Crystal; Symmetry; Theory; Result
BaRh2Si2; I4/mmm; PET-OMAD, quasi-harmonic to first order (on a structure that the potential relaxed and DFT didn't); "MLIP-predicted CLTE at room temperature, averaged over the three axes 15.0 ppm/°C; lattice thermal expansion coefficient (1/a)(da/dT) at room temperature with an ML potential 14.1 ppm/°C; α_b (300 K, MLIP) 14.1 ppm/°C; α_c (300 K, MLIP) 16.7 ppm/°C"
Ca2AuSb; Fm-3m; PET-OMAD, quasi-harmonic to first order (on a structure that the potential relaxed and DFT didn't); "MLIP-predicted CLTE at room temperature, averaged over the three axes 24.3 ppm/°C; Grüneisen parameter γ at room temperature (MLIP) 2.17; lattice thermal expansion coefficient (1/a)(da/dT) at room temperature with an ML potential 24.3 ppm/°C; α_b (300 K, MLIP) 24.3 ppm/°C; α_c (300 K, MLIP) 24.3 ppm/°C"
Sr3BAsO3; P63/mmc; a learned potential, quasi-harmonic to first order, on a structure that the potential relaxed and DFT didn't; "MLIP-predicted CLTE at room temperature, averaged over the three axes 11.7 ppm/°C; MLIP-predicted mean CLTE, 300 K to 1000 K 12.5 ppm/°C; Grüneisen parameter γ at room temperature (MLIP) 1.24; thermal pressure coefficient at room temperature from a machine-learning potential 2.08 MPa/K; lattice thermal expansion coefficient (1/a)(da/dT) at room temperature with an ML potential 9.7 ppm/°C; α_b (300 K, MLIP) 9.7 ppm/°C"
YNbO4; I4_1/amd; a learned potential, quasi-harmonic to first order, on a structure that the potential relaxed and DFT didn't; "MLIP-predicted CLTE at room temperature, averaged over the three axes 2.9 ppm/°C; MLIP-predicted mean CLTE, 300 K to 1000 K 3.8 ppm/°C; Grüneisen parameter γ at room temperature (MLIP) 0.54; thermal pressure coefficient at room temperature from a machine-learning potential 1.18 MPa/K; lattice thermal expansion coefficient (1/a)(da/dT) at room temperature with an ML potential -1.2 ppm/°C; α_b (300 K, MLIP) -1.2 ppm/°C"
Ca4MgRh6Sb6; Im-3m; a learned potential, quasi-harmonic to first order, on a structure that the potential relaxed and DFT didn't; "MLIP-predicted CLTE at room temperature, averaged over the three axes 11.3 ppm/°C; MLIP-predicted mean CLTE, 300 K to 1000 K 11.7 ppm/°C; Grüneisen parameter γ at room temperature (MLIP) 1.61; thermal pressure coefficient at room temperature from a machine-learning potential 3.09 MPa/K; lattice thermal expansion coefficient (1/a)(da/dT) at room temperature with an ML potential 11.3 ppm/°C; α_b (300 K, MLIP) 11.3 ppm/°C"
Cd3AsI3; Pmm2; a learned potential, quasi-harmonic to first order, on a structure that the potential relaxed and DFT didn't; "MLIP-predicted CLTE at room temperature, averaged over the three axes 13.9 ppm/°C; Grüneisen parameter γ at room temperature (MLIP) 0.75; thermal pressure coefficient at room temperature from a machine-learning potential 0.85 MPa/K; lattice thermal expansion coefficient (1/a)(da/dT) at room temperature with an ML potential 7.1 ppm/°C; α_b (300 K, MLIP) 2.8 ppm/°C; α_c (300 K, MLIP) 31.9 ppm/°C"
PdGe3P4; I-42m; a learned potential, quasi-harmonic to first order, on a structure that the potential relaxed and DFT didn't; "MLIP-predicted CLTE at room temperature, averaged over the three axes 6.1 ppm/°C; MLIP-predicted mean CLTE, 300 K to 1000 K 7.0 ppm/°C; Grüneisen parameter γ at room temperature (MLIP) 0.89; thermal pressure coefficient at room temperature from a machine-learning potential 1.64 MPa/K; lattice thermal expansion coefficient (1/a)(da/dT) at room temperature with an ML potential 6.6 ppm/°C; α_b (300 K, MLIP) 6.6 ppm/°C"
Pa2Rh3Pd3; Im-3m; PET-MAD, quasi-harmonic to first order, on a structure that the potential relaxed and DFT didn't; "MLIP-predicted CLTE at room temperature, averaged over the three axes 7.1 ppm/°C; MLIP-predicted mean CLTE, 300 K to 1000 K 7.3 ppm/°C; Grüneisen parameter γ at room temperature (MLIP) 1.81; thermal pressure coefficient at room temperature from a machine-learning potential 4.31 MPa/K; lattice thermal expansion coefficient (1/a)(da/dT) at room temperature with an ML potential 7.1 ppm/°C; α_b (300 K, MLIP) 7.1 ppm/°C"